{"compound": "CoPd4Pt", "space_group": "C2/m", "method": "r2SCAN", "Drude plasma frequency [eV]": 5.30, "Fermi velocity v_F (rms) [×10⁵ m/s]": 4.31, "ρ_0λ product [×10⁻¹⁶ Ω m²]": 9.31, "lowest plasma frequency ω_p [eV]": 4.83, "maximum plasma energy ħω_p [eV]": 5.57, "ρ × λ (best axis) [×10⁻¹⁶ Ω m²]": 8.77}
{"compound": "HfCuSi₂", "space_group": "P4/nmm", "system": "(001) biaxial strain, ε_∥ = +2.4%, ε_⊥ = 0", "method": "r2SCAN", "DOS within ~0.2 eV of E_F [states/eV per atom]": 0.396, "strain energy E_s [meV/atom]": 17.83, "average in-plane normal stress (+ tensile, − compressive) [GPa]": 7.375}